DFT results

| Crystal | Symmetry | Theory | Remark | Result | experiment |
|---|---|---|---|---|---|
| K₂O₉Ti₄ | C2/m | r2SCAN+rVV10 | - | density 3.50 g/cm³; energy above competing phases 1 meV/atom; cohesive energy 6.31 eV/atom | - |
| O₄Sr₅ | Pmmn | r²SCAN | - | density 4.45 g/cm³; energy above competing phases 33 meV/atom; cohesive energy 4.87 eV/atom; states at Fermi level 0.13 per eV per atom | - |
| a-Fe₅₆Nb₂₀Ga₁₁B₁₃ | - | r²SCAN | a learned potential made the glass | density 7.77 g/cm³ | - |
| Ag₂F₆In | P2₁/c | r²SCAN | - | density 5.12 g/cm³ | - |
| BiSc3O6 | Pbcm | r2SCAN+rVV10 | - | density 5.78 g/cm³; energy above competing phases 29 meV/atom; cohesive energy 6.47 eV/atom | - |
| Al6O8(O2) | P-1 | r²SCAN | - | density 3.90 g/cm³; energy above competing phases 101 meV/atom; cohesive energy 6.13 eV/atom | - |
| YMn2IrPd2 | Pmmm | r²SCAN | - | density 10.34 g/cm³; energy above competing phases 82 meV/atom; cohesive energy 4.92 eV/atom; states at Fermi level 0.44 per eV per atom | - |
| KHg2 | Imma | GGA-PBEsol | - | density 8.13 g/cm³; states at Fermi level 0.55 per eV per atom | density 7.95 g/cm³ (α, KHg2 type, orthorhombic) |
| amorphous Zr91Y9 oxide | - | r2SCAN+rVV10 | a learned potential made the glass | density 5.61 g/cm³ | - |
| AgBrH₂Si₂ | P2₁/m | r²SCAN | - | density 3.36 g/cm³; energy above competing phases 136 meV/atom; cohesive energy 3.10 eV/atom | - |
| a-Co₅₉Y₁₅B₂₆ | - | r²SCAN | a learned potential made the glass | density 7.03 g/cm³ | - |
| amorphous 69SiO₂-19Ta₂O₅-11.9MgO (mol%) | - | a learned potential | - | density 3.932 g/cm³; number density 66.081 atoms/nm³; mean coordination of the cations 4.480 | - |
| amorphous As11Sb10Se79 | - | r2SCAN+rVV10 | a learned potential made the glass | density 4.53 g/cm³ | - |
| Ge₂NaO₆Sc | C2/c | r²SCAN | - | density 4.13 g/cm³; energy above competing phases -29 meV/atom; cohesive energy 5.42 eV/atom | - |
| Ca₂PbSnTe₄ | P4/mmm | r²SCAN | - | density 5.73 g/cm³; energy above competing phases 9 meV/atom; cohesive energy 3.56 eV/atom | - |
| NbSeTa | P4/nmm | r2SCAN+rVV10 | - | density 10.38 g/cm³; energy above competing phases -11 meV/atom; cohesive energy 6.56 eV/atom; states at Fermi level 0.57 per eV per atom | - |
| HfO₄Pb | Pmmm | r²SCAN | - | density 9.415 g/cm³; mean distance to the nearest neighbour 2.099 Å; lattice constant a 3.287 Å; lattice constant b 6.937 Å; lattice constant c 6.956 Å; mean distance from the Pb site to its 6 nearest neighbours 2.148 Å | - |
| Co5CdIn10 | Pm | r²SCAN | - | density 7.97 g/cm³; energy above competing phases 98 meV/atom; cohesive energy 2.96 eV/atom; states at Fermi level 0.17 per eV per atom | - |
| C₂H₅F₆N₂Bi | P2₁/c | r2SCAN+D3(BJ) | - | density 3.528 g/cm³; mean distance to the nearest neighbour 1.473 Å; lattice constant a 7.670 Å; lattice constant b 9.415 Å; lattice constant c 10.01 Å; β of the conventional cell 97.98 ° | - |
| Co₈In₅Rh₂Ti₅ | R3̄m | r²SCAN | - | density 8.53 g/cm³; energy above competing phases 62 meV/atom; cohesive energy 4.51 eV/atom; states at Fermi level 0.39 per eV per atom | - |
| HgO₁₄Pb₃Ru₄ | R3̄m | r²SCAN | - | density 8.78 g/cm³; energy above competing phases -9 meV/atom; cohesive energy 4.49 eV/atom; states at Fermi level 0.29 per eV per atom | - |
| CoBe3O | P-4m2 | GGA-PBEsol | - | density 4.33 g/cm³; energy above competing phases 162 meV/atom; states at Fermi level 0.26 per eV per atom | - |
| As₂CuO₈Sr₂ | C2/m | r2SCAN+U | - | density 4.29 g/cm³ | - |
| CsLiTeBr6 | P312 | r²SCAN | - | density 3.491 g/cm³; mean distance to the nearest neighbour 2.830 Å; lattice constant a 7.041 Å; lattice constant c 8.274 Å; mean distance from Br to its 2 nearest neighbours 2.736 Å | - |